DFT results

Calculations on Pb3ScF9 in R-3 with r2SCAN+rVV10 yield an average volume per atom of 15.3 Å3/atom.